{"compound": "NdAsTe", "space_group": "No. 62", "system": "start: r²SCAN", "method": "G0W0@r²SCAN", "remark": "4f levels left out", "G0W0-corrected r2SCAN minimum direct band gap [eV]": 0.63, "E_g,dir − E_g (G0W0 on r2SCAN) [eV]": 0.03}
{"compound": "YLuCs2Si2S8", "space_group": "No. 4", "system": "start: r²SCAN", "method": "G0W0@r²SCAN", "G0W0-corrected r2SCAN minimum direct band gap [eV]": 4.81, "E_g,dir − E_g (G0W0 on r2SCAN) [eV]": 0.03}